Calculated properties

* Li9Sb2As (Immm): MACE-MPA-0 (machine-learned potential) unit cell volume (24 atoms) 398.3 Å³
* Os8Al (I4/mmm): r²SCAN volume of the unit cell (Z = 2) 257.7 Å³